Computed values

RbTlSnS3 in Cmcm / r2SCAN+rVV10 / theoretical least direct gap with spin-orbit coupling 1.63 eV
NaMgTeI in No. 156 / r2SCAN+rVV10 / theoretical least direct gap with spin-orbit coupling 3.03 eV
LuBiO4 in No. 13 / r²SCAN / theoretical least direct gap with spin-orbit coupling 0.97 eV
Tl2PbBr4 in No. 55 / r2SCAN+rVV10 / theoretical least direct gap with spin-orbit coupling 2.55 eV
SrHfTeO6 in No. 163 / r²SCAN / theoretical least direct gap with spin-orbit coupling 3.81 eV